First-principles data

We ran Boltzmann equation in the hybrid HSE06 on V2SiO5 (space group Fddd) (temperature: 600) (remark: without scattering by spins) and found that its mean lattice thermal conductivity at 600 K by the Boltzmann equation in HSE06 is 7.61 W/(m K), its lattice thermal conductivity in its worst direction at 600 K by the Boltzmann equation in HSE06 is 4.33 W/(m K) and its ratio of the best direction's lattice thermal conductivity to the worst's at 600 K by the Boltzmann equation in HSE06 is 2.15.